Calculated properties

r2SCAN+rVV10 gives an amorphous solid of 50.0% C, 50.0% Si by atoms, at 2.86 g/cm³ (remark: a learned potential made the glass) a vibrational entropy S$_{vib}$ at 300 K of 1.25 k_B per atom and a zero-point energy (ZPE) of 100 meV per atom.
r2SCAN+rVV10 predicts that melt-quenched amorphous Se$_{0.43}$Ge$_{0.38}$As$_{0.19}$ (remark: a learned potential made the glass) has a vibrational entropy S$_{vib}$ at 300 K of 4.69 k_B per atom and a zero-point energy (ZPE) of 27.8 meV per atom.
PBEsol+DMFT predicts that orthorhombic IrRuO$_4$ (Pmn2$_1$) has an electronic specific heat coefficient C$_{el}$/T of 11.616 mJ/(mol K²).
r2SCAN+U predicts that trigonal MnCuNaCl$_6$ (P312) has an energy above the ground-state hull of 38 meV per atom, a total DOS at the Fermi energy of 0.30 per eV per atom, an unrenormalized Sommerfeld coefficient γ$_0$ of 6.39 mJ/(mol K²) and a mass density of 2.82 g/cm3.
DFT (r2SCAN) predicts that orthorhombic Sn$_3$AlHf$_2$ (Amm2) has an energy above the ground-state hull of 45 meV per atom, a cohesive energy per atom of 4.63 eV atom⁻¹, a total DOS at the Fermi energy of 0.27 per eV per atom, an unrenormalized Sommerfeld coefficient γ$_0$ of 3.90 mJ/(mol K²), a mass density of 9.60 g/cm3 and a formation energy E$_f$ calculated with spin–orbit coupling (SOC) of -0.282 eV atom⁻¹.
DFT (r2SCAN) predicts that hexagonal GaPdHf (P-62m) has an energy above the ground-state hull of 13 meV per atom, a cohesive energy per atom of 5.18 eV atom⁻¹, a total DOS at the Fermi energy of 0.25 per eV per atom, an unrenormalized Sommerfeld coefficient γ$_0$ of 1.80 mJ/(mol K²), a mass density of 11.5 g/cm3 and a formation energy E$_f$ calculated with spin–orbit coupling (SOC) of -0.741 eV atom⁻¹.
DFT (r2SCAN) predicts that doubly substituted PdPb$_2$ (Pd → Pt at 1 of 8 Pd sites, Pb → Zn at 2 of 16 Pb sites) (remark: it fails the test of stability) has a (V$_{compound}$ − V$_{elements}$)/V$_{elements}$ of -6.70 %, a ΔH$_f$ of -0.208 eV/atom and a formation energy relative to competing phases of 0.066 eV/atom.
PBEsol+DMFT gives orthorhombic FePSe (Pmn2$_1$) an electronic specific heat coefficient C$_{el}$/T of 24.192 mJ/(mol K²).
r2SCAN+U predicts that weberite-type InNiNa$_2$F$_7$ (Pnma) has an isochoric heat capacity C$_V$ at T = 50 K of 47 J/(mol K), an isochoric heat capacity C$_V$ at T = 100 K of 121 J/(mol K), an isochoric heat capacity C$_V$ at T = 200 K of 205 J/(mol K), an isochoric heat capacity C$_V$ at T = 298 K of 238 J/(mol K), an isochoric heat capacity C$_V$ at T = 600 K of 264 J/(mol K) and an isochoric heat capacity C$_V$ at T = 1000 K of 271 J/(mol K).
DFT (r2SCAN) gives orthorhombic TiZrAs$_2$Te$_2$ (Imm2) an energy above the ground-state hull of 24 meV per atom, a cohesive energy per atom of 4.31 eV atom⁻¹, a total DOS at the Fermi energy of 0.11 per eV per atom, an unrenormalized Sommerfeld coefficient γ$_0$ of 1.50 mJ/(mol K²), a mass density of 6.94 g/cm3 and a formation energy E$_f$ calculated with spin–orbit coupling (SOC) of -0.867 eV atom⁻¹.
DFT (r2SCAN) gives orthorhombic Eu$_3$GeO$_5$ (Cmc2$_1$) an energy above the ground-state hull of 142 meV per atom, a cohesive energy per atom of 5.46 eV atom⁻¹, a total DOS at the Fermi energy of 0.07 per eV per atom, an unrenormalized Sommerfeld coefficient γ$_0$ of 1.35 mJ/(mol K²) and a mass density of 7.53 g/cm3.
DFT (r2SCAN) predicts that tetragonal AlSc$_2$Y$_6$ (P4$_2$/mnm) has an energy above the ground-state hull of 87 meV per atom, a cohesive energy per atom of 4.08 eV atom⁻¹, a total DOS at the Fermi energy of 1.00 per eV per atom, an unrenormalized Sommerfeld coefficient γ$_0$ of 21.33 mJ/(mol K²) and a mass density of 4.07 g/cm3.
DFT (r2SCAN) gives trigonal RhMgAgF$_6$ (P-31c) an isochoric heat capacity C$_V$ at T = 50 K of 43.2 J/(mol K), an isochoric heat capacity C$_V$ at T = 100 K of 90.9 J/(mol K), an isochoric heat capacity C$_V$ at T = 200 K of 156.6 J/(mol K), an isochoric heat capacity C$_V$ at T = 298 K of 187.2 J/(mol K), an isochoric heat capacity C$_V$ at T = 600 K of 213.3 J/(mol K) and an isochoric heat capacity C$_V$ at T = 1000 K of 220.5 J/(mol K).
DFT (r2SCAN) gives monoclinic PdIr$_5$Zr$_6$ (P2/m) an energy above the ground-state hull of 99 meV per atom, a cohesive energy per atom of 6.99 eV atom⁻¹, a total DOS at the Fermi energy of 0.66 per eV per atom, an unrenormalized Sommerfeld coefficient γ$_0$ of 18.6 mJ/(mol K²), a mass density of 12.48 g/cm3 and a formation energy E$_f$ calculated with spin–orbit coupling (SOC) of -0.828 eV atom⁻¹.
DFT (r2SCAN) gives tetragonal In$_6$Ni$_4$La (I-42m) an energy above the ground-state hull of 2 meV per atom, a cohesive energy per atom of 3.71 eV atom⁻¹, a total DOS at the Fermi energy of 0.32 per eV per atom, an unrenormalized Sommerfeld coefficient γ$_0$ of 8.2 mJ/(mol K²) and a mass density of 8.20 g/cm3.
DFT (r2SCAN) predicts that tetragonal Co$_4$Nb$_4$Si$_7$ (I4/mmm) has a S$_{vib}$ at 50 K of 10 J/(mol K), a S$_{vib}$ at 100 K of 68 J/(mol K), a S$_{vib}$ at 200 K of 213 J/(mol K), a S$_{vib}$ at 298 K of 333 J/(mol K), a S$_{vib}$ at 600 K of 574 J/(mol K) and a S$_{vib}$ at 1000 K of 760 J/(mol K).